DFT results

- orthorhombic Sr2MgBiSb (Cmc21, no. 36), substitutional aluminum on the magnesium site (AlMg), under the most favorable growth conditions for the defect: r²SCAN+rVV10 with HSE06 band edges formation energy at the VBM for charge state +1 -0.28 eV, formation energy at the VBM for charge state 0 0.89 eV, formation energy at the VBM for charge state -1 2.39 eV